Simulation summary

Formula  Functional  Total magnetic moment per formula unit [μB]
C14 Ni₃Ti₂Si  DFT (r2SCAN)  1.63